r2SCAN gives Mg14InGa (P4/mmm) a color coordinate L* of 95, an a* value of 0.00, a CIELAB b* (+ yellow, − blue) of 0.00 and a chroma (C*$_{ab}$) of 0.00.
r2SCAN+U gives Rb$_3$CoO$_4$ (Imm2) a valence-band separation E$_{v1}$ − E$_{v2}$ of 0.14 eV.
r2SCAN with HSE06 band edges predicts that Sn at the Bi position (SnBi) in β-bismuth oxide (under the most favorable growth conditions for the defect) (remark: further charges may be stable) has a defect formation enthalpy with the Fermi energy at midgap of 0.78 eV.
optPBE-vdW predicts that MoCr$_4$Mg (F$\bar{4}$3m) has an enthalpy of formation of 0.15 eV per atom.
SevenNet-l3i5+D3(BJ) (machine-learned potential) gives wurtzite beryllium sulfide (P6$_3$mc) (under biaxial strain of +0.75% in the (11$\bar{2}$0) plane) a frequency of the lowest Γ-point optical mode (negative values denote imaginary frequencies) of 147.9 cm⁻¹.
revPBE+D3 gives Sc$_3$CrO$_6$ (R$\bar{3}$) a m$_{spin}$(Cr) of 2.38 μB.
r2SCAN predicts that K$_3$Tl$_2$CaO$_6$ (C2/m) has an electron band mass of 1.30 mₑ.
r2SCAN predicts that the complex formed by Cl at the O position and N at the O position (ClO–NO) in α-alumina (R$\bar{3}$c) has a metastable trap level E$_t$ − E$_v$ (+2/+3) of -0.21 eV.